{"compound": "RbGdIn2I6", "space_group": "R3, #146", "method": "r2SCAN", "wavenumber of the lowest-lying optical phonon at the Brillouin zone centre (negative if imaginary) [cm-1]": 24.95}
{"compound": "PtZn2Cu", "space_group": "Cmmm", "method": "HSE06", "wavenumber of the lowest-lying optical phonon at the Brillouin zone centre (negative if imaginary) [cm-1]": 70.24}
{"compound": "B8 AlAs", "method": "LDA", "wavenumber of the lowest-lying optical phonon at the Brillouin zone centre (negative if imaginary) [cm-1]": 161.9}
{"compound": "CdMgSe2", "space_group": "Pmc21", "method": "HSE06", "wavenumber of the lowest-lying optical phonon at the Brillouin zone centre (negative if imaginary) [cm-1]": 37.73}
{"compound": "CBr3F", "space_group": "Pnma, #62", "method": "LDA", "wavenumber of the lowest-lying optical phonon at the Brillouin zone centre (negative if imaginary) [cm-1]": 28.53}
{"compound": "PtAu4", "space_group": "I4/m, #87", "system": "(100) biaxial strain, ε = +1.5%", "method": "r2SCAN", "wavenumber of the lowest-lying optical phonon at the Brillouin zone centre (negative if imaginary) [cm-1]": 73.53}
{"compound": "Zn2TiPbO6", "space_group": "R3, #146", "method": "WC", "wavenumber of the lowest-lying optical phonon at the Brillouin zone centre (negative if imaginary) [cm-1]": 115.3}
{"compound": "CrB-type YGe", "space_group": "Cmcm", "system": "-2.4% uniaxial strain along [100]", "method": "PET-OMat-S (machine-learned potential)", "wavenumber of the lowest-lying optical phonon at the Brillouin zone centre (negative if imaginary) [cm-1]": 100.2}
{"compound": "InGaAlSb3", "space_group": "Cm, #8", "system": "uniaxially strained by +3% along [001], zero transverse strain", "method": "HSE06", "wavenumber of the lowest-lying optical phonon at the Brillouin zone centre (negative if imaginary) [cm-1]": 53.50}
{"compound": "Hf6NiGe2", "space_group": "P-62m, #189", "system": "+0.5% uniaxial strain parallel to [0001]", "method": "r2SCAN", "wavenumber of the lowest-lying optical phonon at the Brillouin zone centre (negative if imaginary) [cm-1]": 97.77}
{"compound": "Al5P4As", "space_group": "I-4m2", "system": "-1.2% uniaxial strain along [100]", "method": "r2SCAN", "wavenumber of the lowest-lying optical phonon at the Brillouin zone centre (negative if imaginary) [cm-1]": 91.52, "isotropic average of the lattice thermal conductivity tensor at 300 K [W/mK]": 53.33, "κL (⊥ c, 300 K) [W/mK]": 63.62, "average κL at 300 K (isotopically pure) [W/mK]": 53.33}
{"compound": "Sc3NiGa3Ge2", "space_group": "P-62m, #189", "method": "PBEsol", "wavenumber of the lowest-lying optical phonon at the Brillouin zone centre (negative if imaginary) [cm-1]": 117.6, "phonon-limited basal-plane resistivity at 300 K [micro-ohm cm]": 32.77, "phonon-limited electrical resistivity ρc at 300 K [micro-ohm cm]": 49.76, "e-ph coupling constant": 0.342, "electron MFP at 300 K [nm]": 5.753}
{"compound": "K2TeI4", "space_group": "I4/mmm, #139", "method": "r2SCAN", "wavenumber of the lowest-lying optical phonon at the Brillouin zone centre (negative if imaginary) [cm-1]": 25.94, "average high-frequency dielectric constant": 4.016, "mean long-wavelength refractive index": 2.004}
{"compound": "L12 MnNi3", "system": "(001) biaxial strain, ε = -1.6%", "method": "PBEsol", "wavenumber of the lowest-lying optical phonon at the Brillouin zone centre (negative if imaginary) [cm-1]": 219.7}
{"compound": "MgPbSn2Te4", "space_group": "P2/m, #10", "method": "PBEsol", "wavenumber of the lowest-lying optical phonon at the Brillouin zone centre (negative if imaginary) [cm-1]": 32.81}
{"compound": "Lu2AsTe", "space_group": "R-3m, #166", "method": "HSE06", "wavenumber of the lowest-lying optical phonon at the Brillouin zone centre (negative if imaginary) [cm-1]": 97.51}
{"compound": "MgHgCdTe3", "space_group": "P3m1", "method": "PET-OMAD-S (machine-learned potential)", "wavenumber of the lowest-lying optical phonon at the Brillouin zone centre (negative if imaginary) [cm-1]": 10.79}
{"compound": "Cd5Cu", "space_group": "P4/mmm, #123", "method": "PET-OMAD-S (machine-learned potential)", "wavenumber of the lowest-lying optical phonon at the Brillouin zone centre (negative if imaginary) [cm-1]": 30.30}
{"compound": "La3NiAl5", "space_group": "P-62m", "method": "SevenNet-0 (machine-learned potential)", "wavenumber of the lowest-lying optical phonon at the Brillouin zone centre (negative if imaginary) [cm-1]": 72.02}
{"compound": "Ti2GaAl3", "space_group": "Cmmm", "method": "PET-OMat-S (machine-learned potential)", "wavenumber of the lowest-lying optical phonon at the Brillouin zone centre (negative if imaginary) [cm-1]": 151.5}
{"compound": "LiBSe2", "space_group": "I-42d, #122", "method": "r²SCAN+D3(BJ)", "wavenumber of the lowest-lying optical phonon at the Brillouin zone centre (negative if imaginary) [cm-1]": 95.14, "average high-frequency dielectric constant": 5.809, "mean long-wavelength refractive index": 2.410, "ne − no": 0.014}
{"compound": "Co2NiAl", "space_group": "P4/mmm, #123", "system": "under 12 GPa pressure", "method": "EAM (force field)", "remark": "doubtful: it relaxed to a cell whose proportions differ from the given one's by over 8%", "wavenumber of the lowest-lying optical phonon at the Brillouin zone centre (negative if imaginary) [cm-1]": 205.2}
{"compound": "Si3Ge2Sn", "space_group": "Imm2", "method": "LDA", "wavenumber of the lowest-lying optical phonon at the Brillouin zone centre (negative if imaginary) [cm-1]": 74.97}
{"compound": "Sn3SiO8", "space_group": "Immm, #71", "method": "r2SCAN", "wavenumber of the lowest-lying optical phonon at the Brillouin zone centre (negative if imaginary) [cm-1]": 107.1, "isotropic average of the lattice thermal conductivity tensor at 300 K [W/mK]": 18.03, "average κL at 300 K (isotopically pure) [W/mK]": 18.55}
{"compound": "Hg3SeTe2", "space_group": "Imm2", "method": "r2SCAN", "wavenumber of the lowest-lying optical phonon at the Brillouin zone centre (negative if imaginary) [cm-1]": 18.18}
{"compound": "orthorhombic Cu2ZnSiS4", "method": "r2SCAN", "wavenumber of the lowest-lying optical phonon at the Brillouin zone centre (negative if imaginary) [cm-1]": 65.73, "average high-frequency dielectric constant": 6.696, "mean long-wavelength refractive index": 2.588}
{"compound": "BaAgGa3", "space_group": "I4mm", "system": "+0.8% biaxial strain in the (001) plane", "method": "PBEsol", "wavenumber of the lowest-lying optical phonon at the Brillouin zone centre (negative if imaginary) [cm-1]": 64.48}
{"compound": "Rh2ZnIn", "space_group": "P4/mmm, #123", "system": "(110) biaxial strain, ε∥ = +2%, ε⊥ = 0", "method": "PET-OMat-S (machine-learned potential)", "wavenumber of the lowest-lying optical phonon at the Brillouin zone centre (negative if imaginary) [cm-1]": 104.2}
{"compound": "LaTi3", "space_group": "P-6m2, #187", "method": "SevenNet-l3i5 (machine-learned potential)", "wavenumber of the lowest-lying optical phonon at the Brillouin zone centre (negative if imaginary) [cm-1]": 26.46}
{"compound": "Mg2NbPd3", "space_group": "P4/mmm", "method": "MACE-MPA-0 (machine-learned potential)", "wavenumber of the lowest-lying optical phonon at the Brillouin zone centre (negative if imaginary) [cm-1]": 74.11}
{"compound": "A15 Mo3Sn", "system": "(110) biaxial strain, ε = -0.8%", "method": "HSE06", "wavenumber of the lowest-lying optical phonon at the Brillouin zone centre (negative if imaginary) [cm-1]": 108.5}
{"compound": "chalcopyrite AgGaTe2", "system": "(110) biaxial strain, ε = +3%", "method": "PBEsol", "wavenumber of the lowest-lying optical phonon at the Brillouin zone centre (negative if imaginary) [cm-1]": 34.25}